In the lab, unstrained HfO2 (phase not stated) shows an electronic permittivity of 4 (from refractive index squared). Calculations on t-HfO2 (-1% biaxial strain parallel to (001)) with DFT-PBEsol yield a one-third of the trace of the high-frequency dielectric tensor of 5.129.
Calculations on Ba2Li2O3 (I213) with DFT-HSE06 yield a theoretical smallest valence-to-conduction band separation at the same k-point of 3.32 eV, a ρ of 4.36 g/cc and an energy above the convex hull of competing phases of 92 meV per atom.
Calculations on BaPbI4 (R-3m) with vdW-DF-cx yield a ρ of 5.54 g/cc and an energy above the convex hull of competing phases of 78 meV per atom.
Calculations on Tl2MnVCl6 (R-3) with r2SCAN+U yield an E_f of -1.45 eV per atom.
Calculations on AlAsBN (R3m) (+0.8% biaxial strain parallel to (10-10)) with DFT-PBEsol yield a wavenumber of the lowest-lying optical phonon at the Brillouin zone centre (negative if imaginary) of 152.3 cm^-1.
Calculations on InSn (P213) with DFT-r2SCAN yield an E_f of 0.10 eV per atom.
With DFT-PBE, we obtain for CaZn3O4 (P-43m) a direction-averaged hole mass mh (harmonic mean) of 0.909 mₑ.
Experiment gives Ni3S2Sn2 (R-3m) a density of 6.97 g/cm³ (rhombohedral, calculated from X-ray cell). Calculations on shandite-type Ni3S2Sn2 (R-3m) with DFT-r2SCAN yield a ρ of 6.95 g/cc, an energy above the convex hull of competing phases of 0 meV per atom, an E_coh per atom of 4.16 eV per atom and a Fermi-level density of states of 0.40 per eV per atom.
With DFT-r2SCAN, we obtain for As2FeKZn (I-4m2) a m*_DOS,e of 1.14 mₑ, a m*e along the lightest axis of 1.13 mₑ, a m*e along the heaviest axis of 1.56 mₑ, an energy separation to the next conduction band at the CBM of 0.27 eV, a hole DOS mass of 0.50 mₑ and a smallest principal effective mass of holes of 0.38 mₑ.
Calculations on Ni3Si (Pm-3m) with DFT-r2SCAN yield a total magnetic moment per atom of 0.00 Bohr magnetons per atom.
With DFT-PBEsol, we obtain for IO3Rb (R3m) a wavenumber of the lowest-lying optical phonon at the Brillouin zone centre (negative if imaginary) of 81.05 cm^-1.
Experimentally, Al3Dy (phase not stated) has a density of 5.267 g/cm³ (X-ray density). Calculations on L12 Al3Dy with DFT-r2SCAN yield a ρ of 5.34 g/cc, an energy above the convex hull of competing phases of 16 meV per atom and a Fermi-level density of states of 0.27 per eV per atom.
Calculations on rock-salt CTa (under an applied pressure of 12 GPa) with DFT-PBE yield an electronic density of states near the Fermi level (within about 0.2 eV) of 0.296 states/eV per atom and an average Fermi velocity of 9.977 10⁵ m/s.
With a calculation of effective masses (r2SCAN on HSE06's structure, without spin-orbit coupling), we obtain for Cd2O4Si (Fddd) an average effective mass of holes of 3.75 mₑ, a m*_DOS,e of 0.32 mₑ, a m*e along the lightest axis of 0.29 mₑ, a m*e along the heaviest axis of 0.35 mₑ, an energy separation to the next conduction band at the CBM of 3.74 eV and a hole DOS mass of 5.29 mₑ.
Calculations on the CGeSi2 (11-20) surface (R3m) (d_slab = 6.8 Å) with DFT-r2SCAN yield an electronic density of states near the Fermi level (within about 0.2 eV) of 0.220 states/eV per atom.
Calculations on K4ICl3 (Pm-3m) with PET-OMAD-S (machine-learned potential) yield an E_f of -1.84 eV per atom.